First-principles data

HSE predicts that Ba3Ta6Si4O26 in #189 has a calculated Eg^dir of 4.65 eV, a calculated band gap including spin-orbit coupling of 4.63 eV and a calculated spin-orbit-corrected direct band-gap energy of 4.63 eV.